Mg<sub>3</sub>NiP<sub>2</sub>O<sub>9</sub> (space group C2/m) | PBE+U | unit-cell volume (Z = 4): 681.6 Å³
double perovskite Na<sub>2</sub>LiAlH<sub>6</sub> | r2SCAN meta-GGA | unit-cell volume (Z = 4): 387.4 Å³
Mn<sub>2</sub>CrSn (space group F-43m) | r2SCAN meta-GGA | unit-cell volume: 272.3 Å³ | number of atoms in the cell: 16 | volume per atom: 17.02 Å³
BaGa<sub>3</sub>Ge (space group I4mm) | DFT (PBEsol) | unit-cell volume: 223.3 Å³ | number of atoms in the cell: 10 | volume per atom: 22.33 Å³